Calculated properties

[DFT (r2SCAN)] tetragonal N5Sc5Si4 (space group P4/mmm, tetragonal): volume = 12.6 Å³ per atom
[DFT (r2SCAN)] orthorhombic Ag3Al2La3 (space group Pmm2, orthorhombic): volume = 25.1 Å³ per atom
[PET-OMat-S (machine-learned potential)] tetragonal Au4Si (space group I-42m, tetragonal), -4.5% [110] uniaxial strain: volume = 18.4 Å³ per atom
[DFT (r2SCAN)] orthorhombic AgLaY (space group Cmcm, orthorhombic): volume = 29.5 Å³ per atom